Simulation summary

Cd2SeTe (C2, #5) / bond-order (force field) / cell volume V: 735.2 Å³ / number of formula units Z: 6
monoclinic germanium phosphide / PET-OMATPES (a learned potential that was trained on r2SCAN), at its own relaxed structure and not DFT's / cell volume V: 549.8 Å³ / number of formula units Z: 12